{"formula": "AuAg7InGa", "sg": "Pm", "xc": "vdW-DF-C09", "unit cell volume (10 atoms) [Å³]": 173.4}
{"formula": "CaMg3O4", "sg": "Pm-3m", "xc": "r2SCAN+rVV10", "volume of the conventional unit cell [Å³]": 84.64, "number of formula units Z": 1, "volume per atom [Å³]": 10.58}
{"formula": "Sr3Si4", "sg": "P42/mnm", "xc": "r2SCAN meta-GGA", "conventional cell volume (28 atoms) [Å³]": 759.6}
{"formula": "titanium carbosilicide", "sg": "P63/mmc", "xc": "r2SCAN+D3", "cell volume (12 atoms) [Å³]": 141.8}
{"formula": "GeSi3C3Sn", "sg": "Pm", "xc": "PET-OMAD-S (machine-learned potential)", "cell volume V [Å³]": 110.7, "number of formula units Z": 1}
{"formula": "BeMnNi", "sg": "I4mm", "xc": "r2SCAN meta-GGA", "unit cell volume (Z = 2) [Å³]": 63.48}
{"formula": "AsHfP", "sg": "P4/nmm", "xc": "PET-OMat-S (machine-learned potential)", "cell volume [Å³]": 105.2, "number of atoms in the cell": 6}
{"formula": "CuLi2Sn", "sg": "F-43m", "xc": "r2SCAN meta-GGA", "volume of the unit cell [Å³]": 245.0, "number of atoms in the cell": 16}
{"formula": "TiP-type molybdenum monocarbide", "xc": "r2SCAN+rVV10", "cell volume V (8 atoms) [Å³]": 83.20}
{"formula": "CoNiRu", "sg": "P3m1", "xc": "PET-OMat-S (machine-learned potential)", "conventional cell volume [Å³]": 36.08, "number of atoms in the cell": 3}
{"formula": "KLa4Se5", "sg": "C2/m", "xc": "r2SCAN meta-GGA", "unit cell volume [Å³]": 588.2, "number of formula units Z": 2, "volume per atom [Å³]": 29.41}
{"formula": "LaScZn4", "sg": "P6/mmm", "xc": "r2SCAN meta-GGA", "unit cell volume (6 atoms) [Å³]": 120.9}